Cd₃PtAu₂ [P4/mmm, No. 123] by r2SCAN meta-GGA -> unit cell dimension a 3.035 Å, unit-cell parameter c 11.90 Å, density ρ 14.03 g/cm^3, mean distance to the closest neighbouring atom 2.898 Å, average bond length from Pt to its 12 closest atoms 2.910 Å
Sb₄S₂SeTe₃ [Cm, No. 8] by HSE06+D3(BJ) -> theoretical VBM–CBM gap 0.91 eV
α-BaTi(PO₄)₂, Ag interstitial by r2SCAN meta-GGA (remark: may include the filling of a band) -> E_bind (single Ag interstitial) -2.17 eV
InZr5S8 [C2/m] by r2SCAN meta-GGA -> In 5s PDOS at E_F (states/eV/In atom) 0.030, In 5p PDOS at E_F (states/eV/In atom) 0.38, Zr 4d PDOS at E_F (states/eV/Zr atom) 1.17, S 3p PDOS at E_F (states/eV/S atom) 0.11
BaAuGa [P2₁3, No. 198] by r2SCAN meta-GGA -> Im ε_inter at ħω = 3 eV 9.5, Im ε_inter at ħω = 5 eV 4.0
Pb3SnBr8 [R-3m] by r2SCAN+rVV10 shifted to the HSE06 gap -> n(E ⊥ c) at 589 nm 2.36, refractive index n in the crystallographic c direction at λ = 589 nm 2.26
MgCd2ZnTe4 [I-4], N on Te's site by DD-RSH-CAM -> donor level (+1/0) above E_v 0.17 eV, donor ionization energy (+1/0) 2.45 eV, acceptor ionization energy (0/−1) 0.49 eV, acceptor level (0/−1) below E_c 2.13 eV
GaB2NP2 [P3m1] by r2SCAN meta-GGA -> stiffness matrix element C13 51.92 GPa, stiffness matrix element C33 421.3 GPa, stiffness matrix element C44 116.2 GPa, polycrystalline Poisson's ratio ν (Hill average) 0.175, empirically estimated Vickers hardness 21.25 GPa, v_L (polycrystal) 9.530 km s⁻¹
Ni₆ZnGa₅ [Cmmm, No. 65] by r2SCAN meta-GGA -> plasma frequency ω_p 6.71 eV, root-mean-square Fermi velocity 6.84 ×10⁵ m/s, resistivity–mean free path product (ρλ) 7.69 ×10⁻¹⁶ Ω m², lowest Drude plasma frequency 6.63 eV, maximum plasma frequency 6.85 eV, product of resistivity and electron mean free path along the most favourable axis 7.39 ×10⁻¹⁶ Ω m²
Zn₄MnTe₅ [Cm, No. 8] by r2SCAN+rVV10 shifted to the HSE06 gap -> long-wavelength limit of the optical refractive index n_∞ 2.69, ε_∞ 7.26, real part of the complex refractive index at 589 nm 2.96, optical anisotropy Δn in the long-wavelength limit 0.010, birefringence Δn at 589 nm 0.017, direct absorption edge (α = 1 μm⁻¹) 2.53 eV
Ti₁₆C₅N₃ [Cm, No. 8] by r2SCAN meta-GGA -> mean atomic volume 12.9 A^3/atom
TeS [P1], Br substituting for S (site 1 of 3), 8.33% Br by r2SCAN+D3(BJ) -> unit cell dimension a 4.241 Å, b lattice parameter 4.465 Å, unit-cell parameter c 10.30 Å, mean dopant–neighbour distance over the 2 closest atoms 2.973 Å, lattice volume change on a per-atom basis 2.832 %
Mg₁₃Rh [C2/m, No. 12] by r2SCAN meta-GGA -> real permittivity ε′ at 633 nm -26, imaginary part of the relative permittivity at 633 nm 21
TlPdPaSe₃ [Cmcm, No. 63] by r2SCAN+rVV10 -> electron effective mass m* 11.00 m_e
SrCu₂O₂ [I4₁/amd, No. 141] by r2SCAN meta-GGA -> distance to the convex hull 29 meV per atom, cohesive energy (E_coh) 4.58 eV per atom, density ρ 5.61 g/cm^3; vs expt.: density = 5.54 g/cm³ (single crystal, X-ray density, X-ray diffraction)
CaAu₂GeS₂Se₂ [C2, No. 5], +1.2% isotropic strain within the (100) plane by HSE06+D3 -> mean atomic volume 25.3 A^3/atom